Calculated properties

Task: estimate the r2SCAN result for orthorhombic Ca3Ga2Si [Pnma].
Answer: N(EF) 0.61 per eV per atom

Q: What does r2SCAN with HSE06 band edges give for TaSi2 on Si(111), with segregated C (remark: this method failed its lab check)?
A: The n-type Schottky barrier height is 0.54 eV and the p-type Schottky barrier height is 0.57 eV.

Task: estimate the WC result for Cs4Au4I7Br5 [Cmm2].
Answer: electron effective mass m* 0.11 m₀

Q: What does r2SCAN give for ZnBeO2 [I-42d]?
A: The 3d orbital population per Zn atom (occupied states) is 9.9, the occupied Zn 3d band center relative to the valence band maximum is -4.44 eV, the 2p orbital population per O atom (occupied states) is 5.2 and the occupied O 2p band center relative to the valence band maximum is -2.83 eV.

Task: estimate the r2SCAN+rVV10 result for hexagonal tantalum diselenide [P63mc].
Answer: exfoliation energy 23.4 meV/Å², per-atom exfoliation energy 82 meV per atom, monolayer DOS at EF 0.57 per eV per atom, work function W of the 2D sheet 4.78 eV and vertical distance between the top and bottom atoms of a layer 3.26 angstrom

Task: estimate the r2SCAN+rVV10 result for C13H18N4O2S [P-1].
Answer: electric field gradient Vzz at S 21.5 ×10²¹ V/m², η of the EFG at S 0.54, modulus of the sulfur nuclear quadrupole coupling e²Qq/h 36.1 MHz and highest pure quadrupole resonance frequency of sulfur 18.9 MHz

Q: What does HSE06 give for monoclinic RbIrO4 [C2/c]?
A: The computed lowest direct bandgap is 1.90 eV, the computed band gap including spin-orbit coupling is 1.93 eV and the computed direct gap Eg,dir with spin-orbit coupling included is 1.95 eV.

Q: What does HSE06 with spin–orbit coupling give for holes in YCu2InO4 [P-3m1]?
A: The 300 K Seebeck coefficient when doped to 1e+18 carriers per cubic centimeter is 755 μV/K, the 300 K Seebeck coefficient when doped to 1e+19 carriers per cubic centimeter is 557 μV/K, the 300 K Seebeck coefficient when doped to 1e+20 carriers per cubic centimeter is 359 μV/K and the 300 K Seebeck coefficient when doped to 1e+21 carriers per cubic centimeter is 166 μV/K.

Q: What does r2SCAN give for tetragonal Mn3B2 [P4/mbm]?
A: The interband contribution to ε2 at 0.5 eV is 65, the interband contribution to ε2 at 0.75 eV is 60, the interband contribution to ε2 at 1 eV is 55, the interband contribution to ε2 at 1.25 eV is 43, the interband contribution to ε2 at 1.5 eV is 35 and the interband contribution to ε2 at 2 eV is 25.

Task: estimate the r2SCAN result for monoclinic Na3MnZr2Se6 [C2/m].
Answer: volume 22.8 A^3/atom

Q: What does r2SCAN+rVV10 with HSE06 band edges give for substitutional F on the Se site (F_Se) in trigonal ordered MgTe0.5Se0.5 [P3m1] (at the chemical potential limit most favorable to the defect)?
A: The formation energy at the VBM for charge state +1 is -0.23 eV, the formation energy at the VBM for charge state 0 is 2.00 eV and the formation energy at the VBM for charge state -1 is 4.24 eV.

Task: estimate the PBE0 result for the Zn–Y complex (Zn_Al–Y_Al) in α-aluminum oxide [R-3c].
Answer: complex binding energy (energy released on pairing) for Y_Al^{+} + Zn_Al^{+} ⇌ (Y_Al–Zn_Al)^{2+} 0.18 eV, complex binding energy (energy released on pairing) for Y_Al^{0} + Zn_Al^{+} ⇌ (Y_Al–Zn_Al)^{+} 0.48 eV, complex binding energy (energy released on pairing) for Y_Al^{0} + Zn_Al^{0} ⇌ (Y_Al–Zn_Al)^{0} 0.34 eV and complex binding energy (energy released on pairing) for Y_Al^{0} + Zn_Al^{-} ⇌ (Y_Al–Zn_Al)^{-} 0.08 eV

Q: What does HSE06 with spin–orbit coupling give for electrons in trigonal Sr2CaS3 [P-3m1]?
A: The maximum PF/τ at room temperature is 10 ×10¹⁰ W/(m K² s), the maximum PF/τ at 600 K is 29 ×10¹⁰ W/(m K² s) and the maximum PF/τ at 900 K is 52 ×10¹⁰ W/(m K² s).

Q: What does r2SCAN+rVV10 give for C12H14CuN4O5 [C2]?
A: The electron effective mass mn* (density of states) is 21 m₀, the NC (300 K) is 2.4e+21 per cm³, the gap to the next-higher conduction band in the same spin channel is 1.53 eV, the effective hole mass is 28 m₀, the mh* (DOS) is 15 m₀ and the effective valence band density of states (300 K) is 1.5e+21 per cm³.

Task: estimate the r2SCAN result for tetragonal Ti4VC4N [I4/m].
Answer: volume 9.8 A^3/atom

Task: estimate the r2SCAN result for Sc6BC [P2/m].
Answer: E_form -0.19 eV/atom

Task: estimate the r2SCAN with HSE06 band edges result for N on Ge's site in Ge5Si11 [Cm] (site 2a at 0.53 0 0.61, in the growth that favours it most).
Answer: formation energy at the VBM for charge state +1 3.59 eV, formation energy at the VBM for charge state 0 3.68 eV and formation energy at the VBM for charge state -1 4.40 eV

Task: estimate the r2SCAN result for tetragonal ScZr2Cu3 [P4/mmm].
Answer: ρλ product along the least favorable axis 16.7 ×10⁻¹⁶ Ω m²

Q: What does r2SCAN give for orthorhombic Pd6AuGa2 [Fmmm]?
A: The distance between the nearest palladium and gallium atoms is 2.60 angstrom and the distance between the nearest palladium and gold atoms is 2.70 angstrom.

Task: estimate the DD-r2SCANH result for orthorhombic Cd3Be2Te5 [Imm2].
Answer: computed smallest valence-to-conduction band gap at the same k-point 2.423 eV

Q: What does r2SCAN with HSE06 band edges give for Li in an interstitial position (Li_i) in orthorhombic yttrium trifluoride [Pnma] (remark: further charges may be stable)?
A: The PL band width W(300 K) for hole capture by the 0 state is 0.75 eV.

Task: estimate the r2SCAN result for Mo2AlB2 [I-4m2].
Answer: E_form -0.48 eV/atom

Task: estimate the r2SCAN result for tetragonal SrMg9Ga2 [I41/amd].
Answer: partial DOS of Sr 4d states at EF per eV and Sr atom 0.97, partial DOS of Ga 4s states at EF per eV and Ga atom 0.11 and partial DOS of Ga 4p states at EF per eV and Ga atom 0.37

Task: estimate the HSE06 result for CsAuS [Cmcm].
Answer: ε_inf 4.11, refractive index n 2.03, Δn 0.413, sub-bandgap reflectance 0.115 and electronic dipole polarizability 11.7 Å³ per formula unit